DFT results

| Crystal | Space group | System | Method | Remark | Result |
|---|---|---|---|---|---|
| Ga3Co4Fe | R-3m, rhombohedral | (0001) in-plane biaxial strain of -2% | PBEsol+DMFT | - | largest lasting moment of a d shell in the paramagnet 2.516 μB; largest instantaneous moment of a d shell 2.733 μB |
| BiAc6O12 | R-3, rhombohedral | - | r2SCAN meta-GGA | - | states at the Fermi level 0.56 per eV per atom |
| Mo7Ti | P4/mmm, tetragonal | - | r2SCAN meta-GGA | - | field gradient Vzz (Ti) 0.28 ×10²¹ V/m²; field gradient's asymmetry (Ti) 0.00; quadrupole coupling size (Ti) 1.64 MHz; highest NQR line (Ti) 0.352 MHz |
| GaCl2F | Pnna | - | r2SCAN+rVV10 | - | electrons per atom (filled shells, F 2p) 5.5; band centre from the valence band top (filled shells, F 2p) -4.40 eV |
| ScSbS3 | R3m, rhombohedral | - | r2SCAN+D4 | - | energy of formation -1.19 eV/atom |
| SrSi/GaN(0001) contact | - | - | r2SCAN with HSE06 band edges | this method failed its lab check | electron barrier 0.53 eV; hole barrier 2.62 eV |
| Rh5Si2Ge | Pbam, orthorhombic | - | MACE-MPA-0 (machine-learned potential) | - | volume 13.8 Å³/atom |
| GaIn3P2Sb2 | Cm, monoclinic | at a pressure of 2 GPa | HSEsol | - | computed band gap 0.38 eV |